First-principles data

ScSnSe₃ (Cmc2₁); r²SCAN+rVV10; visible light transmission (VLT) through a 10 nm film: 44 %; hyperbolic bandwidth: 0.47 eV; ⟨ε2^inter⟩ (800–2500 nm): 2.2
La3IrAu2 (C2/m); r2SCAN; visible light transmission (VLT) through a 10 nm film: 54 %; hyperbolic bandwidth: 0.00 eV; ⟨ε2^inter⟩ (800–2500 nm): 35
Ba₂CaYSe₄ (P2/m); r²SCAN+rVV10; visible light transmission (VLT) through a 10 nm film: 94 %; hyperbolic bandwidth: 0.00 eV; ⟨ε2^inter⟩ (800–2500 nm): 0.65
La₃Pt₂ (R3̄m); r²SCAN+rVV10; visible light transmission (VLT) through a 10 nm film: 36 %; hyperbolic bandwidth: 0.00 eV; ⟨ε2^inter⟩ (800–2500 nm): 39
Ca₂YScS₄ (P2/m); r2SCAN; visible light transmission (VLT) through a 10 nm film: 85 %; hyperbolic bandwidth: 0.00 eV; ⟨ε2^inter⟩ (800–2500 nm): 3.1
ordered ScTe₀.₂Se₀.₈ (Immm); r2SCAN; visible light transmission (VLT) through a 10 nm film: 80 %; hyperbolic bandwidth: 0.00 eV; ⟨ε2^inter⟩ (800–2500 nm): 8.3
Ba5Pd2Au (I4/mcm); r2SCAN; visible light transmission (VLT) through a 10 nm film: 43 %; hyperbolic bandwidth: 0.00 eV; ⟨ε2^inter⟩ (800–2500 nm): 30
Li₄Cu₂GaGe (P4̄m2); r2SCAN; visible light transmission (VLT) through a 10 nm film: 69 %; hyperbolic bandwidth: 0.00 eV; ⟨ε2^inter⟩ (800–2500 nm): 33
YMg₄S₅ (I4/mmm); r2SCAN; visible light transmission (VLT) through a 10 nm film: 91 %; hyperbolic bandwidth: 0.25 eV; ⟨ε2^inter⟩ (800–2500 nm): 1.9
BiHfGe2O8 (I-4m2); r2SCAN; visible light transmission (VLT) through a 10 nm film: 81 %; hyperbolic bandwidth: 0.96 eV; ⟨ε2^inter⟩ (800–2500 nm): 0.01
SrCuOSe (P6₃mc); r2SCAN; visible light transmission (VLT) through a 10 nm film: 92 %; hyperbolic bandwidth: 0.22 eV; ⟨ε2^inter⟩ (800–2500 nm): 7.3
BaLaPt2 (R-3m); r2SCAN; visible light transmission (VLT) through a 10 nm film: 41 %; hyperbolic bandwidth: 0.00 eV; ⟨ε2^inter⟩ (800–2500 nm): 2.9
Ag₂Br₂F (Pnma); r2SCAN; visible light transmission (VLT) through a 10 nm film: 92 %; hyperbolic bandwidth: 0.43 eV; ⟨ε2^inter⟩ (800–2500 nm): 13